Ca4Ag [I4/m] by r²SCAN => unit cell volume (Z = 2) 356.7 Å³
SiC [Cm] by PBE => unit-cell volume 127.4 Å³, number of atoms in the cell 12
Ti2Au2AlGa [No. 115] by MS1 => conventional cell volume 110.7 Å³, number of atoms in the cell 6
Sc2Cu2GeSiSb2 [No. 115] by r²SCAN => volume of the conventional unit cell 147.5 Å³, number of formula units Z 1
Nb2Se [No. 12] by r²SCAN => cell volume V (Z = 8) 450.5 Å³, volume per atom 18.77 Å³
Au5Ag4Sb [No. 156] by r²SCAN => unit cell volume 205.1 Å³, number of atoms in the cell 10
tellurium-I by PBEsol => volume of the conventional unit cell 96.08 Å³, number of atoms in the cell 3, volume per atom 32.03 Å³
Zr2SbAs3S12 [Pm] by PET-MAD-S 1.6 (machine-learned potential) => unit cell volume (Z = 1) 517.4 Å³
InGaNAs [No. 156] by PBEsol => unit cell volume 151.3 Å³, number of atoms in the cell 8
Ga4PAsBiSb [No. 6] by r²SCAN => volume of the conventional unit cell (16 atoms) 413.1 Å³
Cu2VTeS3 [No. 8] by HSE06+D3(BJ) => volume of the conventional unit cell (Z = 2) 283.9 Å³
Ga2Ti2O7 [P21/c] by r²SCAN => volume of the unit cell 275.7 Å³, number of formula units Z 2
gamma-magnesium hydride by r²SCAN => unit cell volume 117.6 Å³, number of formula units Z 4
LaRu2GeP [No. 107] by vdW-DF-C09 => unit-cell volume (Z = 2) 176.1 Å³
K3Na3Be4Zn2P6 [No. 12] by r²SCAN => unit cell volume 714.6 Å³, number of formula units Z 2, volume per atom 19.85 Å³
chalcopyrite magnesium silicon arsenide [No. 122] by PBEsol => cell volume V 374.1 Å³, number of formula units Z 4
Au2CuSn3 [Cm] by PBEsol => cell volume V 507.3 Å³, number of atoms in the cell 24
Nd2Fe3Si2 [No. 14] by PBE => cell volume V (28 atoms) 521.6 Å³
Mg3Zn5S4Se4 [Pm] by MACE-MPA-0 (machine-learned potential) => unit cell volume 370.5 Å³, number of formula units Z 1
Mg5Ag4Sn [P4/mmm] by r²SCAN => volume of the conventional unit cell (Z = 1) 191.4 Å³, volume per atom 19.14 Å³
RbLiMgO2 [No. 12] by r²SCAN => conventional cell volume 277.8 Å³, number of formula units Z 4, volume per atom 13.89 Å³
LaRuRhH2 [No. 15] by r²SCAN => cell volume V 257.6 Å³, number of atoms in the cell 20
GaAl7Sb2As6 [No. 25] by r²SCAN => unit cell volume (16 atoms) 391.6 Å³
YNiP [P63/mmc] by r²SCAN => unit-cell volume (Z = 2) 100.9 Å³